Calculated properties

compound	method	remark	result
Ru (0001) in contact with MgWO4 (010)	r²SCAN+rVV10	this method failed a lab check: a work of adhesion's change between two substrates	work of separation 1.13 J/m^2; W_ad (capped at 2γ_metal) 1.13 J/m^2; Young–Dupré contact angle 131 °
Co2Si (001)/LaSn3 (100)	r²SCAN+rVV10	-	work of separation 2.58 J/m^2; shortest nearest-neighbor distance across the interface 2.48 Å; junction contact potential 0.19 eV